Simulation summary

- Fe2TiV3(PO4)6 (P1): r²SCAN+U convex hull distance ΔE_hull 18 meV per atom, density 3.36 g/cc
- anti-ReO3 Cu3N, native Cu interstitial (Cu_i): r²SCAN with HSE06 band edges charge-state transition level (0/+) referenced to the VBM 0.85 eV, charge-state transition level (0/+) under the CBM 0.02 eV